{"compound": "Ge1 In3 Pt12", "space_group": "P4/mmm, tetragonal", "method": "r2SCAN", "energy above hull [meV/atom]": 25, "cohesive energy [eV/atom]": 5.34, "states at Fermi level [per eV per atom]": 0.68, "unenhanced Sommerfeld coefficient [mJ/(mol K²)]": 25.8, "density [g/cm³]": 17.98, "formation energy with spin-orbit coupling [eV/atom]": -0.359}
{"compound": "Cu1 Na1 O1", "space_group": "I4/mmm, tetragonal", "method": "r2SCAN", "isochoric heat capacity (50 K) [J/(mol K)]": 14.7, "isochoric heat capacity (100 K) [J/(mol K)]": 34.8, "isochoric heat capacity (200 K) [J/(mol K)]": 54.6, "isochoric heat capacity (298 K) [J/(mol K)]": 63.0, "isochoric heat capacity (600 K) [J/(mol K)]": 71.4, "isochoric heat capacity (1000 K) [J/(mol K)]": 73.5}